Calculated properties

crystal; symmetry; functional; remark; result
TiB; Pnma; PET-OMat-S (machine-learned potential); -; unit cell volume (8 atoms) 85.46 Å³
BaLi2GeS4; I-4; PET-OMat-S (machine-learned potential); -; "unit cell volume (Z = 2) 417.0 Å³; volume per atom 26.06 Å³"
K5Te; Pmmn; r2SCAN meta-GGA; -; unit cell volume (12 atoms) 758.9 Å³
Cd2ZnSe3; I-4m2; DFT (PBE); -; unit cell volume (Z = 2) 329.6 Å³
HgMg5Se4Te2; P3m1; PET-OMat-S (machine-learned potential); -; "unit cell volume 359.3 Å³; number of atoms in the cell 12; volume per atom 29.94 Å³"
Ti3SnO8; C222; DFT (PBEsol); -; "unit cell volume 289.1 Å³; number of formula units Z 2; volume per atom 12.04 Å³"
Ni3Pt9Al4; Amm2; DFT (PBEsol); -; "unit cell volume 438.3 Å³; number of formula units Z 2"
Hf4Zn2In5; P2/m; DFT (PBEsol); -; unit cell volume (Z = 1) 218.9 Å³
lithium tetrahydrogallate; Cc; r2SCAN meta-GGA; -; "unit cell volume (24 atoms) 344.4 Å³; volume per atom 14.35 Å³"
KBP2O7; P-1; r²SCAN+rVV10; -; unit cell volume (Z = 2) 306.0 Å³
ordered Mg0.4Zn0.6O; Cm; rigid-ion Morse (force field); -; "unit cell volume 236.8 Å³; number of atoms in the cell 20; volume per atom 11.84 Å³"
La5TcSn2; Pnma; r²SCAN+rVV10; -; "unit cell volume 1004 Å³; number of formula units Z 4; volume per atom 31.36 Å³"
fergusonite yttrium orthoniobate; C2/c; PET-MAD-S 1.6 (machine-learned potential); -; unit cell volume (24 atoms) 295.8 Å³
Cu2GeAs2; I-42d; r2SCAN meta-GGA; -; "unit cell volume 371.9 Å³; number of formula units Z 4"
Tl3InZr2O10; Pmn2_1; r2SCAN meta-GGA; -; "unit cell volume 436.8 Å³; number of formula units Z 2"
Ce2Cu2O2TeS; Imma; DFT (PBEsol); -; unit cell volume (Z = 4) 547.4 Å³
Ca2BN2F; Pnma; DFT (PBEsol); -; "unit cell volume 326.6 Å³; number of atoms in the cell 24"
orthorhombic lanthanum gallium oxide; Pnma; optB86b-vdW; -; unit cell volume (Z = 4) 239.4 Å³
Mg2Pd3Zn; P4/mmm; r2SCAN meta-GGA; -; unit cell volume (Z = 1) 90.50 Å³
LaVMnP2; I-4m2; rVV10; doubtful; "unit cell volume 177.7 Å³; number of formula units Z 2"
RbBiZnO3; P2_1/m; r2SCAN meta-GGA; -; "unit cell volume 223.1 Å³; number of formula units Z 2"
MgBeZn2S4; P3m1; SevenNet-0 (machine-learned potential); -; "unit cell volume 156.3 Å³; number of atoms in the cell 8; volume per atom 19.54 Å³"
spinel CdCr2S4; Fd-3m; DFT (PBEsol); -; "unit cell volume (56 atoms) 1046 Å³; volume per atom 18.67 Å³"
chromium diboride; R-3m; HSE06 hybrid DFT; -; unit cell volume (hexagonal axes, Z = 6) 136.4 Å³
cubic rubidium silicofluoride; -; HSE06 hybrid DFT; -; "unit cell volume (Z = 4) 620.7 Å³; volume per atom 17.24 Å³"
Ca8RhAu2; C2/m; r2SCAN meta-GGA; -; unit cell volume (22 atoms) 720.7 Å³
Li2ScInO4; I-4m2; SevenNet-0 (machine-learned potential); -; "unit cell volume 173.9 Å³; number of formula units Z 2; volume per atom 10.87 Å³"
BiHg2BeF7; Pc; HSE06 hybrid DFT; -; unit cell volume (22 atoms) 488.0 Å³
Sn3Sb2; Pn-3m; DFT (PBE); -; unit cell volume (Z = 2) 377.1 Å³
HfTi5Cr2N8; I4/mmm; DFT (PBEsol); not the ground state; "unit cell volume 302.1 Å³; number of formula units Z 2; volume per atom 9.440 Å³"
CuGaCl4; P-42c; HSE06 hybrid DFT; -; "unit cell volume 325.1 Å³; number of atoms in the cell 12"
In5AlN4As2; Cm; DFT (PBE); -; "unit cell volume 447.0 Å³; number of formula units Z 2"